{"formula": "BaTm2O4", "sg": "Pnma", "xc": "r2SCAN meta-GGA", "RMS atomic displacement (Ba, a axis, 298 K) [angstrom]": 0.073, "root-mean-square displacement of barium atoms along b at 298 K [angstrom]": 0.073, "root mean square atomic displacement (Ba, ∥ c, 298 K) [angstrom]": 0.082, "RMS atomic displacement (Tm, a axis, 298 K) [angstrom]": 0.065, "root-mean-square displacement of thulium atoms along b at 298 K [angstrom]": 0.060, "root mean square atomic displacement (Tm, ∥ c, 298 K) [angstrom]": 0.063}
{"formula": "V11Co", "sg": "Immm", "xc": "PET-OMat-S (machine-learned potential)", "shear modulus (VRH average) [GPa]": 30.12, "aggregate Young's modulus Y (VRH) [GPa]": 85.58, "Hill-averaged Poisson ratio": 0.421, "longitudinal sound velocity vl (polycrystalline) [km s⁻¹]": 5.803, "polycrystalline transverse sound velocity [km s⁻¹]": 2.146, "ΘD (elastic) [K]": 307.6}
{"formula": "MgTa2Pd9", "sg": "P4/mmm", "xc": "DFT (PBEsol)", "density of electronic states g(E) within roughly 0.4 eV on either side of the Fermi level [states/eV per atom]": 0.483}
{"formula": "Cs4AuI2Cl", "sg": "P2/m", "xc": "r²SCAN+rVV10", "ΔHf [eV per atom]": -1.50}
{"formula": "Cs2Rb5O2Cl3", "sg": "I4/mmm", "xc": "r²SCAN+rVV10", "DOS effective mass md* of the conduction band [m_0]": 0.44, "300 K effective density of conduction-band states NC [cm^-3]": 7.2e+18, "energy separation to the next conduction band [eV]": 0.64, "effective mass (holes) [m_0]": 1.5, "effective hole mass for density of states calculations [m_0]": 5.0, "effective density of states in the valence band at 300 K [cm^-3]": 2.8e+20}
{"formula": "MgMn2(BO3)2", "sg": "R3", "xc": "r²SCAN+U shifted to the HSE06 gap", "no(589 nm)": 1.80, "refractive index n in the crystallographic c direction at λ = 589 nm": 1.74}
{"formula": "Eu2H3Br", "sg": "P-3m1", "xc": "r2SCAN meta-GGA", "rms atomic displacement of europium per Cartesian direction at 0 K [angstrom]": 0.038, "rms atomic displacement of hydrogen per Cartesian direction at 0 K [angstrom]": 0.148, "rms atomic displacement of bromine per Cartesian direction at 0 K [angstrom]": 0.048}
{"formula": "Pa2MgSb2N2", "sg": "C2/m", "xc": "r2SCAN meta-GGA", "Vzz at the Mg nucleus [×10²¹ V/m²]": -2.57, "ηQ(Mg)": 0.01, "unsigned quadrupole coupling constant (QCC) of Mg [MHz]": 12.3, "highest nuclear quadrupole resonance frequency of magnesium [MHz]": 3.70, "Vzz at the Sb nucleus [×10²¹ V/m²]": -1.22, "ηQ(Sb)": 0.74}
{"formula": "BaSr3O3", "sg": "R3m", "xc": "DFT (PBEsol)", "conduction-band effective mass [m_0]": 0.30}
{"formula": "AcRhSnO6", "sg": "P-31c", "xc": "r2SCAN meta-GGA", "electronic DOS at the Fermi energy [per eV per atom]": 0.19}
{"formula": "K2TcBr2F4", "sg": "C2/m", "xc": "r²SCAN shifted to the HSE06 gap", "static index of refraction (electronic only)": 1.69, "optical dielectric constant": 2.86, "refractive index n (λ = 589 nm)": 1.73, "long-wavelength Δn": 0.264, "Δn at 589 nm": 0.305, "Abbe's number": 28}
{"formula": "HfTaV2Ge2", "sg": "P4mm", "xc": "r2SCAN meta-GGA", "V/N [Å^3/atom]": 15.8}
{"formula": "ordered GaSb0.5As0.5(1 0 0) surface", "sg": "Pna21", "xc": "r²SCAN+rVV10", "E_surf [J/m^2]": 0.66}
{"formula": "Hf6NiP2", "sg": "P-62m", "xc": "r2SCAN meta-GGA", "electronic DOS at the Fermi energy [per eV per atom]": 0.63}
{"formula": "La4CoPd", "sg": "C2/c", "xc": "r2SCAN meta-GGA", "site-resolved magnetic moment (Co) [μ_B]": 0.75}
{"formula": "SrCaGa2Si2", "sg": "P63/mmc", "xc": "r2SCAN meta-GGA", "Vzz at the Si nucleus [×10²¹ V/m²]": -0.92, "ηQ(Si)": 0.00}
{"formula": "Ba2ZnN2", "sg": "I4/mmm", "case": "Zn vacancy, in the growth that favours it most", "xc": "r²SCAN with HSE06 band edges", "formation energy with the Fermi level at midgap [eV]": 0.34}
{"formula": "GaAl2PN2", "sg": "P3m1", "xc": "HSEsol", "calculated E_gap [eV]": 0.00}
{"formula": "LaBi3Te6", "sg": "P21/m", "case": "Pb at the Bi position, 2e site (0.6, 0.25, 0.15)", "xc": "HSE06 hybrid DFT", "ε(0/-) − Ev [eV]": 0.00, "Ec − ε(0/-) [eV]": 1.13}
{"formula": "La2Pd5Cu2Ag", "sg": "P4/mbm", "xc": "r2SCAN meta-GGA", "V/N [Å^3/atom]": 17.9}
{"formula": "BaTe", "sg": "Pm-3m", "case": "at 300 K", "xc": "r²SCAN+rVV10", "cubic anharmonic force as a percentage of the harmonic force at classical thermal displacements": 20, "percentage share of four-phonon interactions in the scattering of heat-conducting phonons": 17, "coherences' conductivity κC as a percentage of total lattice thermal conductivity": 5}
{"formula": "TaRu3", "sg": "Imm2", "xc": "r2SCAN meta-GGA", "average Bader charge of Ta [e]": 1.21, "average Bader charge of Ru [e]": -0.40}
{"formula": "CsY2TlSe4", "sg": "P-6m2", "xc": "DFT (PBEsol)", "hole effective mass (harmonic mean over directions) [m_0]": 0.560, "shear modulus (VRH average) [GPa]": 23.33, "aggregate Young's modulus Y (VRH) [GPa]": 58.93, "elastic stiffness coefficient c11 [GPa]": 69.08, "elastic stiffness coefficient c12 [GPa]": 25.53}
{"formula": "Al3GaTiO8", "sg": "Cm", "xc": "HSE06 hybrid DFT", "volumetric mass density [g cm⁻³]": 3.998, "average nearest-neighbor distance ⟨dNN⟩ [angstrom]": 1.813, "cell length a [angstrom]": 11.89, "lattice constant b [angstrom]": 2.957, "lattice parameter c [angstrom]": 9.290, "lattice angle β of the conventional cell [°]": 123.8}
{"formula": "zirconium silicate (100)–gold(111) interface", "xc": "r²SCAN+rVV10", "remark": "this method failed a lab check: a work of adhesion's change between two substrates", "work of separation W_sep [J/m^2]": 0.61, "interfacial work of adhesion (bounded above by 2γ of the metal) [J/m^2]": 0.61, "contact angle θ [°]": 120}
{"formula": "Fe6CoGe", "sg": "P4/mmm", "xc": "r2SCAN meta-GGA", "11 component of the elastic stiffness tensor in Voigt notation [GPa]": 286, "12 component of the elastic stiffness tensor in Voigt notation [GPa]": 33.3, "13 component of the elastic stiffness tensor in Voigt notation [GPa]": 155, "33 component of the elastic stiffness tensor in Voigt notation [GPa]": 212, "44 component of the elastic stiffness tensor in Voigt notation [GPa]": 121, "66 component of the elastic stiffness tensor in Voigt notation [GPa]": 38.9}
{"formula": "Ti7Ge", "sg": "C2/m", "xc": "r2SCAN meta-GGA", "net spin moment [μB per atom]": 0.00}
{"formula": "Rb3ScTa2O8", "sg": "P-3m1", "xc": "r2SCAN meta-GGA", "average Bader charge of Rb [e]": 0.86, "average Bader charge of Sc [e]": 2.18, "average Bader charge of Ta [e]": 2.75, "average Bader charge of O [e]": -1.28}
{"formula": "La8Ir5Pd(1 1 0) surface", "sg": "I-4", "case": "Pd-terminated, with Ir beneath", "xc": "r2SCAN meta-GGA", "electron work function [eV]": 3.31}
{"formula": "CdSi", "sg": "Cmcm", "xc": "PET-OMat-S (machine-learned potential)", "ΔHf [eV per atom]": 0.26}
{"formula": "SrRh5As2", "sg": "Immm", "case": "(100) surface, ending in SrRh5As2 over SrRh5As2", "xc": "r2SCAN meta-GGA", "out-of-plane displacement of outer arsenic atoms (positive away from the slab centre) [angstrom]": 0.03, "out-of-plane displacement of outer strontium atoms (positive away from the slab centre) [angstrom]": 0.11, "out-of-plane displacement of outer rhodium atoms (positive away from the slab centre) [angstrom]": -0.15}
{"formula": "BiVSe2", "sg": "C2", "xc": "r2SCAN meta-GGA", "ΔHf [eV per atom]": -0.66}